Computed values

Sr$_{2}$Au$_{3}$Ag$_{4}$ (Fmmm, orthorhombic); MACE-MPA-0 (machine-learned potential); volume 22.4 Å³/atom
TiMo2Ga2 (P4/mbm); r²SCAN; field gradient Vzz (Ti) -0.31 ×10²¹ V/m²; field gradient's asymmetry (Ti) 0.00; quadrupole coupling size (Ti) 1.87 MHz; highest NQR line (Ti) 0.400 MHz; field gradient Vzz (Mo) -3.97 ×10²¹ V/m²; field gradient's asymmetry (Mo) 0.05
Ba3CaOs2O9 (P-3m1); HSE06; calculated least direct gap 2.50 eV
ordered Hf$_{0.75}$Ti$_{0.25}$Rh (P4/mmm, tetragonal); r²SCAN; nearest neighbours (Ti–Rh) 2.69 Å; nearest neighbours (Hf–Rh) 2.79 Å
Al$_{4}$SiGe$_{3}$P$_{4}$ (Cm, monoclinic); PBEsol; volume 21.1 Å³/atom
ZrSiGe$_{2}$O$_{8}$ (Immm, orthorhombic), at 5 GPa; PET-OMat-S (machine-learned potential); lowest optical phonon at the zone centre (negative if imaginary) -159.2 cm⁻¹
Hf3RhAu2Al3 (P-62m); r²SCAN; field gradient Vzz (Al) -1.19 ×10²¹ V/m²; field gradient's asymmetry (Al) 0.26; quadrupole coupling size (Al) 4.23 MHz; highest NQR line (Al) 1.25 MHz
Na2In2GeS6 (Cc); r2SCAN+rVV10; mean Bader charge (Na) 0.87 e; mean Bader charge (In) 1.36 e; mean Bader charge (Ge) 1.43 e; mean Bader charge (S) -0.98 e
Cs$_{3}$TeO$_{4}$F (P-43m, cubic); PBEsol; shear modulus (Hill average) 9.03 GPa; Young's modulus (Hill average) 24.01 GPa; elastic constant C11 31.85 GPa; elastic constant C12 19.18 GPa; elastic constant C44 11.47 GPa
MgZn3S4 (P-43m); r²SCAN (remark: signs depend on the cell's orientation); second-harmonic coefficient (d14) 6.78 pm/V
Sc$_{2}$RhPdAl$_{4}$ (Amm2, orthorhombic); r²SCAN; electrons per atom (filled shells, Sc 3d) 1.8; band centre from the Fermi level (filled shells, Sc 3d) -1.94 eV; electrons per atom (filled shells, Rh 4d) 8.5; band centre from the Fermi level (filled shells, Rh 4d) -2.90 eV; electrons per atom (filled shells, Pd 4d) 9.3; band centre from the Fermi level (filled shells, Pd 4d) -4.16 eV
CaRu2Ga3 (Cmcm), (110) surface, 18.1 Å film; r²SCAN; work function 3.84 eV